KCuP3 (Fmmm) | r2SCAN+rVV10 | unit cell volume 1023 Å³ | number of atoms in the cell 40 | volume per atom 25.58 Å³
Mo3Sb7 (Im-3m) | r²SCAN | cell volume (40 atoms) 890.4 Å³ | volume per atom 22.26 Å³
Ge<sub>11</sub>Sn (P3m1) | GFN1-xTB (tight binding) | unit cell volume (12 atoms) 298.8 Å³
HfO<sub>6</sub>Pb<sub>2</sub>Ti (P4mm) | r2SCANh | cell volume V 133.9 Å³ | number of formula units Z 1 | volume per atom 13.39 Å³